DFT results

Q: What does r2SCAN meta-GGA give for K2ZrNb6Cl18 [R-3]?
A: The ⟨V_Bader⟩(K) is 23.0 Å3, the ⟨V_Bader⟩(Zr) is 14.0 Å3, the ⟨V_Bader⟩(Nb) is 14.1 Å3 and the ⟨V_Bader⟩(Cl) is 27.3 Å3.